{"compound": "lanthanum rhodium arsenide La₂Rh₅As₂", "space_group": "P4/mmm", "method": "r²SCAN", "hyperbolic bandwidth [eV]": 0.00, "mean ε2 over 800–2500 nm (interband only, no Drude term)": 47}
{"compound": "In-Ga-Al compound InGa₁₂Al₆", "space_group": "R3̄m", "method": "r²SCAN", "hyperbolic bandwidth [eV]": 0.00, "mean ε2 over 800–2500 nm (interband only, no Drude term)": 134}
{"compound": "Sr-Ag-Al compound Sr₂Ag₂Al₃", "space_group": "C2/m", "method": "r²SCAN", "hyperbolic bandwidth [eV]": 0.00, "mean ε2 over 800–2500 nm (interband only, no Drude term)": 28}
{"compound": "Ca-Pd-Cu-Sn compound CaPd₄CuSn₂", "space_group": "R3̄m", "method": "r²SCAN", "hyperbolic bandwidth [eV]": 0.00, "mean ε2 over 800–2500 nm (interband only, no Drude term)": 14}
{"compound": "strontium copper zinc germanide Sr₂Cu₄ZnGe₃", "space_group": "P4̄m2", "method": "r²SCAN", "hyperbolic bandwidth [eV]": 0.00, "mean ε2 over 800–2500 nm (interband only, no Drude term)": 31}
{"compound": "lanthanum rhodium gallium phosphide La₂Rh₄GaP₃", "space_group": "P4̄m2", "method": "r²SCAN", "hyperbolic bandwidth [eV]": 0.00, "mean ε2 over 800–2500 nm (interband only, no Drude term)": 30}
{"compound": "strontium palladium gold arsenide Sr₂Pd₄AuAs₃", "space_group": "P4̄m2", "method": "r²SCAN", "hyperbolic bandwidth [eV]": 0.00, "mean ε2 over 800–2500 nm (interband only, no Drude term)": 25}
{"compound": "platinum gold silicide Pt₂AuSi₄", "space_group": "R3̄m", "method": "r²SCAN", "hyperbolic bandwidth [eV]": 0.00, "mean ε2 over 800–2500 nm (interband only, no Drude term)": 27}
{"compound": "Mg-Pt-Al compound Mg₂Pt₂Al", "space_group": "C2/c", "method": "r²SCAN", "hyperbolic bandwidth [eV]": 0.00, "mean ε2 over 800–2500 nm (interband only, no Drude term)": 47}
{"compound": "Sr-Pd-Zn compound SrPdZn", "space_group": "P6̄m2", "method": "r²SCAN", "hyperbolic bandwidth [eV]": 0.00, "mean ε2 over 800–2500 nm (interband only, no Drude term)": 18}
{"compound": "SiTeSe", "space_group": "C2/m", "method": "r²SCAN+rVV10", "hyperbolic bandwidth [eV]": 1.97, "mean ε2 over 800–2500 nm (interband only, no Drude term)": 1.5}
{"compound": "strontium nickel germanide SrNi₆Ge₄", "space_group": "P6̄m2", "method": "r²SCAN", "hyperbolic bandwidth [eV]": 0.00, "mean ε2 over 800–2500 nm (interband only, no Drude term)": 38}
{"compound": "Mg-Ag-Ga compound Mg₄Ag₅Ga₂", "space_group": "P2/m", "method": "r²SCAN", "hyperbolic bandwidth [eV]": 0.00, "mean ε2 over 800–2500 nm (interband only, no Drude term)": 66}
{"compound": "Sr-Pt-Zn compound Sr₂Pt₃Zn₄", "space_group": "Cmce", "method": "r²SCAN", "hyperbolic bandwidth [eV]": 0.00, "mean ε2 over 800–2500 nm (interband only, no Drude term)": 37}
{"compound": "Y-Pd-Ga compound Y₈PdGa₂", "space_group": "C2/m", "method": "r²SCAN", "hyperbolic bandwidth [eV]": 0.00, "mean ε2 over 800–2500 nm (interband only, no Drude term)": 35}
{"compound": "Ta₄SnC₂As", "space_group": "P6̄m2", "method": "r²SCAN", "hyperbolic bandwidth [eV]": 0.00, "mean ε2 over 800–2500 nm (interband only, no Drude term)": 38}
{"compound": "Ca-Ag-In compound CaAg₄In₄", "space_group": "I4/m", "method": "r²SCAN", "hyperbolic bandwidth [eV]": 0.00, "mean ε2 over 800–2500 nm (interband only, no Drude term)": 47}
{"compound": "Mg-Rh-In compound Mg₄Rh₂In₃", "space_group": "C2/m", "method": "r²SCAN", "hyperbolic bandwidth [eV]": 0.00, "mean ε2 over 800–2500 nm (interband only, no Drude term)": 32}
{"compound": "Ta-W compound Ta₁₁W", "space_group": "Cmmm", "method": "r²SCAN", "hyperbolic bandwidth [eV]": 0.00, "mean ε2 over 800–2500 nm (interband only, no Drude term)": 15}
{"compound": "palladium bismuth telluride Pd₂Bi₂Te", "space_group": "Cmc2₁", "method": "r²SCAN", "hyperbolic bandwidth [eV]": 0.00, "mean ε2 over 800–2500 nm (interband only, no Drude term)": 61}
{"compound": "ordered Hf₀.₅Ti₀.₅N", "space_group": "R3̄m", "method": "r²SCAN", "hyperbolic bandwidth [eV]": 0.00, "mean ε2 over 800–2500 nm (interband only, no Drude term)": 22}
{"compound": "Sr2Pd3InGe4", "space_group": "P-4m2", "method": "r²SCAN", "hyperbolic bandwidth [eV]": 0.00, "mean ε2 over 800–2500 nm (interband only, no Drude term)": 32}
{"compound": "Sr-Ag-Zn compound SrAg₆Zn₂", "space_group": "P4/mmm", "method": "r²SCAN", "hyperbolic bandwidth [eV]": 0.00, "mean ε2 over 800–2500 nm (interband only, no Drude term)": 47}
{"compound": "Ba-Ni-Pd-In compound Ba₂NiPdIn₄", "space_group": "Amm2", "method": "r²SCAN", "hyperbolic bandwidth [eV]": 0.00, "mean ε2 over 800–2500 nm (interband only, no Drude term)": 33}